Calculations on Ca$_4$Pt$_2$Pd (space group R$\bar{3}$m) with PBEsol yield an enthalpy of formation of -0.73 eV/atom. Calculations on LaIrGeSi (space group Cmcm) with r²SCAN yield an enthalpy of formation of -1.01 eV/atom. With LAK, we obtain for δ-YH2 (space group Fm-3m) an enthalpy of formation of -0.77 eV/atom. Experiment gives it a formation enthalpy of -54 kcal/mol (298.15 K). With r²SCAN, we obtain for Sc$_3$Ir$_2$In$_4$ (space group P$\bar{6}$) an enthalpy of formation of -0.70 eV/atom.